First-principles data

At the DFT (LDA) level, Ta3WC4 (P2/m) shows a unit cell volume (Z = 1) of 84.22 Å³ and a volume per atom of 10.53 Å³.